Task: estimate the PET-OMAD-S (machine-learned potential) result for Sr4Se3S (Pm-3m).
Answer: unit cell volume 231.7 Å³ and number of formula units Z 1

Q: What does PBE give for N4Zr3 (#220)?
A: The unit cell volume is 452.0 Å³, the number of atoms in the cell is 28 and the volume per atom is 16.14 Å³.

Task: estimate the HISS result for GaAl3AsP2Bi (Cm).
Answer: cell volume V (16 atoms) 372.1 Å³

Q: What does PBEsol give for NbNi2Cu (Pmmn)?
A: The unit-cell volume is 97.78 Å³ and the number of atoms in the cell is 8.

Task: estimate the r2SCAN+rVV10 result for BiMg3Sb (#156).
Answer: volume of the unit cell (Z = 1) 133.6 Å³

Q: What does HSE06 give for Cd2HgO3 (#166)?
A: The conventional cell volume (hexagonal axes, Z = 3) is 273.4 Å³.

Task: estimate the PBEsol result for rhombohedral CsGeI3.
Answer: cell volume (hexagonal axes) 608.7 Å³ and number of formula units Z 3

Task: estimate the PET-OMat-S (machine-learned potential) result for AsFeNi5 (#123).
Answer: cell volume (Z = 1) 84.73 Å³

Q: What does HSEsol give for calcite CCaO3?
A: The conventional cell volume (hexagonal axes, Z = 6) is 360.6 Å³.

Q: What does r2SCAN0 give for F6NaP (#225)?
A: The unit cell volume is 459.8 Å³ and the number of atoms in the cell is 32.

Q: What does PBEsol give for Al3B2In2Sb7 (#160)?
A: The unit cell volume (hexagonal axes, 42 atoms) is 1154 Å³.

Q: What does r2SCAN give for GeO8Si2Zr (#156)?
A: The unit cell volume is 250.8 Å³ and the number of atoms in the cell is 12.

Q: What does HSEsol give for Ba2CaI2O2 (#139)?
A: The cell volume V (14 atoms) is 370.4 Å³.

Q: What does r2SCAN give for Ge3Si (#160)?
A: The cell volume (hexagonal axes) is 264.6 Å³ and the number of formula units Z is 3.

Q: What does r2SCAN+U give for Fe2LiMnO4 (#2)?
A: The unit-cell volume (Z = 1) is 77.60 Å³.

Q: What does rVV10 give for MoSe7TeW3 (#8)?
A: The volume of the conventional unit cell is 529.5 Å³, the number of atoms in the cell is 24 and the volume per atom is 22.06 Å³.

Task: estimate the PBEsol result for LaAu3B (Pm-3m).
Answer: cell volume V 92.86 Å³ and number of atoms in the cell 5

Task: estimate the MS1 result for Nb4Pt (#69).
Answer: conventional cell volume (Z = 4) 342.9 Å³ and volume per atom 17.15 Å³

Q: What does PBEsol give for AgNiRu6 (#187)?
A: The unit-cell volume is 106.9 Å³, the number of formula units Z is 1 and the volume per atom is 13.36 Å³.

Q: What does PBE give for ordered Sn0.5Si2.5C (#8)?
A: The conventional cell volume is 265.8 Å³, the number of atoms in the cell is 16 and the volume per atom is 16.61 Å³.

Task: estimate the rVV10 result for Ba4BiBrSTe (#119).
Answer: cell volume 650.0 Å³ and number of formula units Z 2

Task: estimate the r2SCAN result for TlGaSe (P-3m1).
Answer: cell volume 336.1 Å³ and number of formula units Z 4

Q: What does r2SCAN+rVV10 give for defect chalcopyrite ZnGa2Te4 (I-4)?
A: The unit cell volume (Z = 2) is 421.1 Å³ and the volume per atom is 30.08 Å³.

Q: What does PBEsol give for TaCuAl (Amm2)?
A: The cell volume V (Z = 8) is 340.6 Å³.